According to HSE06 hybrid DFT, Tl₂AgF₈ [#12] has a calculated smallest direct band-gap energy Eg,dir of 2.79 eV and a calculated SOC-corrected band gap of 2.55 eV.
At the HSE06 hybrid DFT level, YAl₂B₂₈ [#1] shows a calculated band gap Eg of 0.40 eV.
According to r2SCAN meta-GGA, KSnVO₅ [#15] has an energy above the ground-state hull of 33 meV/atom, a cohesive energy of 5.13 eV atom⁻¹, a density of 4.22 g/cc and a ΔEf with SOC of -2.254 eV atom⁻¹.
At the HSE06 hybrid DFT level, a B vacancy (V_B) in β-lithium boron nitride shows an ε(0/-) − Ev of 2.95 eV, an Ec − ε(0/-) of 1.75 eV, an ε(-/3-) − Ev of 3.16 eV and an Ec − ε(-/3-) of 1.55 eV.
At the HSE06 hybrid DFT level, cerium ditelluride [#71] shows a calculated band gap Eg of 0.00 eV.
At the r2SCAN meta-GGA level, SrAs2Se2S2 [P1] (remark: doubtful) shows a harmonic average of the effective mass of holes over crystal directions of 1.318 m₀.
At the r²SCAN+rVV10 level, the tantalum trisulfide (100) surface [#12] (terminated by 2 S over 2 S and 2 S) shows an electron work function of 4.69 eV.
According to r²SCAN+U, Cu₄PtO₅ [#10] has a mean atoms-in-molecules (AIM) charge on Cu of 1.08 e, a mean atoms-in-molecules (AIM) charge on Pt of 0.99 e and a mean atoms-in-molecules (AIM) charge on O of -1.06 e.
According to r2SCAN meta-GGA, BaSF [#12] has a Frohlich constant for electrons of 5.17, a binding energy of the electron polaron of 179 meV, an αh of 9.25 and an average LO phonon energy of 32 meV.
At the r2SCAN meta-GGA level, Zn2Ge [Fm-3m] shows a cell length a of 5.958 Å, a density of 6.389 g/cc, a mean nearest-neighbour (NN) spacing of 2.580 Å and an avg. distance from Zn to its 4 NNs of 2.580 Å.
According to r²SCAN+rVV10, Li₂ZnGeBr₆ [#1] has an electron band mass of 0.95 m₀.
At the r2SCAN meta-GGA level, Li₄PaS₅ [#87] shows a net magnetization of 0.062 T and a degree of spin polarisation at the Fermi energy of -80 %.
According to MS2, MgHgPbGeAs₄ [#5] (remark: doubtful: it includes the strain energy of another functional's geometry) has an enthalpy of mixing ΔH_mix from the I-4 end members MgHgPb₂As₄ and MgHgGe₂As₄ of 4.725 meV/atom.
According to r2SCAN meta-GGA, Ta₃Nb₄Co₆ [#166] has a magnetic moment of 0.00 μB/atom.
At the revTPSS level, Hf₂TiTe₆ [#12] (remark: doubtful: it includes the strain energy of another functional's geometry) shows a ΔEf of -0.80 eV atom⁻¹.
According to r2SCAN meta-GGA, the indium 3d core state in Pt₃In₂ [#194] (reference: indium, in space group 139) has a binding energy relative to the Fermi level of 443.73 eV, a BE shift of -0.17 eV, an initial-state shift of -0.47 eV and a core-level shift due to final-state effects of 0.30 eV.
According to r2SCAN meta-GGA, safflorite (cobalt diarsenide) [#58] has a ρλ along the worst axis of 47.8 ×10⁻¹⁶ Ω m².
At the r2SCAN meta-GGA level, MgRu2Sb2 [I4/mmm] shows a PDOS(EF) of ruthenium 4d orbitals per eV per atom of Ru of 0.47, a PDOS(EF) of antimony 5s orbitals per eV per atom of Sb of 0.043 and a PDOS(EF) of antimony 5p orbitals per eV per atom of Sb of 0.18.
At the HSE06 hybrid DFT level, Cu₁₀Mn₂Sb₄S₁₃ [#121] shows a calculated smallest direct band-gap energy Eg,dir of 1.83 eV and a calculated SOC-corrected band gap of 1.57 eV.
At the r2SCAN meta-GGA level, TlPdTc₂O₈ [#2] shows a calculated smallest direct band-gap energy Eg,dir of 0.63 eV and a calculated SOC-corrected band gap of 0.54 eV.
At the r2SCAN meta-GGA level, Y₂Pt₆GaB [#166] shows a DOS at EF of 0.19 per eV per atom.
According to r2SCAN meta-GGA, LaPd₂In₃ [#191] has a K0 of 94 GPa.
At the r²SCAN+U level, BaHoFe₂O₅ [#51] shows a shear modulus of 63.4 GPa, a Young's modulus E of 166 GPa, a transverse contraction ratio of 0.31, a density of 7.04 g/cc, a bulk modulus (K) of 138 GPa and an elastic anisotropy index Aᵁ of 1.0.
At the r2SCAN meta-GGA level, Ba2WO5 [Pnma] shows a mass-specific isochoric heat capacity at 298 K of 0.300 J/g·K.